* Ba2Sr2Zn [I4/mmm, No. 139]: r²SCAN (remark: metallic, and in good metals electrons carry most of the heat) ratio of bulk modulus to shear modulus 1.60, P-wave velocity V_P 2.71 km/s, transverse sound velocity 1.58 km/s, average elastic wave velocity v_m 1.75 km/s, T_D 142 K, minimal lattice thermal conductivity (k_min) 0.24 W m⁻¹ K⁻¹
* Li2PbCl4 [C2/m, No. 12]: GGA-PBEsol (remark: without LO-TO splitting) maximum zone-center phonon frequency (no LO-TO splitting) 385 1/cm
* Y3CoGa5 [P-62m]: r²SCAN nearest-neighbour bond length d(Co–Ga) 2.63 angstrom, shortest Ga–Ga bond length 2.71 angstrom, nearest-neighbour bond length d(Y–Co) 2.75 angstrom
* BaBiVO5 [P-1]: HSE calculated bandgap energy 4.15 eV
* B substituting for Si at the type-A CoSi2(111)/Si(111) interface, 1.95×10¹⁴ per cm²: r²SCAN (remark: another sort of site lies lower; a nearly equal site gives another shift; the contact is strongly strained; a lone dopant may differ; an idealized interface; this method failed its lab check) energy on the substitutional site in the interior of Si relative to the main interface site 0.47 eV, energy change on moving the solute from the main interface site to a substitutional site in the 6th Si atomic layer 0.31 eV, energy at the substitutional site in the third Si atomic layer relative to the main interface site 0.00 eV, ΔE (substituting for Si in Si atomic layer 2, relative to the main interface site) 0.01 eV, substitutional impurity energy in the first atomic plane of silicon, referenced to the principal interfacial site 0.32 eV, energy with respect to the main interfacial site when replacing silicon in the first atomic layer of CoSi2 0.74 eV
* Zn2AsBr [I-42d]: PET-MAD-S 1.6 (machine-learned potential) lowest ω_opt(Γ) (< 0 if imaginary) 35.37 1/cm
* ZnBe2Se3 [Cmc2_1, No. 36]: HSE calculated smallest direct band-gap energy E_g,dir 4.16 eV
* Ti2Cu3Al [P6_3/mmc, No. 194]: r²SCAN volume dependence of the magnetic moment, ∂ln m/∂ln V 0.51, bulk modulus (K) 140 GPa